Calculated properties

formula, symmetry, method, remark, result
cubic Ta2NbRu, "Fm-3m, #225", DFT-r2SCAN, -, unit cell volume 265.0 Å³; number of formula units Z 4
trigonal CuSc2AlO5, "P3m1, #156", BEEF-vdW, doubtful: it relaxed to a cell whose proportions differ from the given one's by over 8%, cell volume V (Z = 1) 114.4 Å³